{"compound": "wurtzite-stannite HgCu2SiS4", "method": "r²SCAN", "unit cell volume (16 atoms) [Å³]": 307.4}
{"compound": "TiSnBa2O6", "space_group": "Pmm2", "method": "LAK", "unit cell volume (10 atoms) [Å³]": 139.2, "volume per atom [Å³]": 13.92}
{"compound": "MgCo2As2", "space_group": "Fmmm", "method": "MACE-MPA-0 (machine-learned potential)", "unit cell volume [Å³]": 306.1, "number of formula units Z": 4, "volume per atom [Å³]": 15.30}
{"compound": "Pb3Co2Y3", "space_group": "C2/m", "method": "r²SCAN", "unit cell volume [Å³]": 374.8, "number of formula units Z": 2}
{"compound": "ZnAgAu2", "space_group": "P4/mmm", "method": "AM05", "unit cell volume [Å³]": 64.02, "number of atoms in the cell": 4, "volume per atom [Å³]": 16.01}
{"compound": "Sc2Cu2Sn", "space_group": "Cmmm", "method": "SevenNet-0 (machine-learned potential)", "unit cell volume [Å³]": 184.5, "number of formula units Z": 2}
{"compound": "CdAg2GeSe4", "space_group": "Pna2_1", "method": "HSE", "unit cell volume [Å³]": 856.3, "number of atoms in the cell": 32}
{"compound": "AgVF6", "space_group": "C2/m", "method": "GGA-PBEsol", "unit cell volume (16 atoms) [Å³]": 254.4}
{"compound": "AlTi8Ge2", "space_group": "C2/m", "method": "r²SCAN", "unit cell volume [Å³]": 365.0, "number of formula units Z": 2, "volume per atom [Å³]": 16.59}
{"compound": "MgCu2SiTeSe3", "space_group": "Cm", "method": "HSE", "unit cell volume [Å³]": 377.6, "number of atoms in the cell": 16}
{"compound": "Ga6Ca5O14", "space_group": "Cmc2_1", "method": "HSE", "unit cell volume [Å³]": 1366, "number of atoms in the cell": 100}
{"compound": "Co2USi2", "space_group": "P4/nmm", "method": "r²SCAN", "remark": "doubtful: the cell isn't fully relaxed", "unit cell volume (10 atoms) [Å³]": 143.2}